Computed values

## Na₂GeS₃ (space group Pnma)
r2SCAN meta-GGA results
unit-cell volume: 571.0 Å³
number of atoms in the cell: 24

## SrH2PbO2Cl2 (space group Cm)
DFT (PBEsol) results
cell volume: 276.3 Å³
number of atoms in the cell: 16

## MnFe₂Pt₂Co₇ (space group Pmm2)
PET-OMat-S (machine-learned potential) results
volume of the conventional unit cell: 144.1 Å³
number of formula units Z: 1
volume per atom: 12.01 Å³

## InGa2AlSb3As (space group Cm)
DFT (PBE) results
unit-cell volume: 480.2 Å³
number of formula units Z: 2

## Th₄SnI₄ (space group Ibam)
r2SCAN+rVV10 results
unit cell volume (36 atoms): 1292 Å³
volume per atom: 35.89 Å³

## Sr2YS3 (space group I4/mmm)
r2SCAN+rVV10 results
cell volume: 295.4 Å³
number of formula units Z: 2

## UNI (space group P4/nmm)
PBEsol+U+D3(BJ) results
remark: doubtful: it relaxed to a cell whose proportions differ from the given one's by over 8%
unit cell volume: 136.7 Å³
number of formula units Z: 2

## Cs₂RbBr₃ (space group I4/mmm)
SevenNet-l3i5 (machine-learned potential) results
cell volume V (12 atoms): 581.5 Å³